Calculated properties

crystal & space group & theory & result \\
\hline
Mg8GaSn2 & C2/m & r²SCAN & energy above hull 99 meV/atom; cohesive energy 2.18 eV/atom; states at Fermi level 0.35 per eV per atom; unenhanced Sommerfeld coefficient 9.1 mJ/(mol K²); density 3.39 g/cm³; formation energy with spin-orbit coupling -0.088 eV/atom \\
Ca3ScSe4 & P4/mmm & r²SCAN & energy above hull 56 meV/atom; cohesive energy 4.69 eV/atom; states at Fermi level 0.28 per eV per atom; unenhanced Sommerfeld coefficient 5.28 mJ/(mol K²); density 4.08 g/cm³ \\
Pt3AuBi8 & R-3 & r2SCAN+rVV10 & energy above hull 7 meV/atom; cohesive energy 3.75 eV/atom; states at Fermi level 0.34 per eV per atom; unenhanced Sommerfeld coefficient 9.6 mJ/(mol K²); density 13.03 g/cm³; formation energy with spin-orbit coupling -0.137 eV/atom \\
Sc4P3Te & P63/mmc & r²SCAN & energy above hull 1 meV/atom; cohesive energy 5.23 eV/atom; states at Fermi level 0.20 per eV per atom; unenhanced Sommerfeld coefficient 3.68 mJ/(mol K²); density 4.10 g/cm³; formation energy with spin-orbit coupling -1.663 eV/atom \\